| Formula | Symmetry | Functional | Result |
|---|---|---|---|
| Ta5Mo3 | Im-3m | r2SCAN | unit-cell volume 271.2 Å³; number of formula units Z 2 |
| CoIr3Ge2 | P-6m2 | BEEF-vdW | unit-cell volume 84.81 Å³; number of atoms in the cell 6 |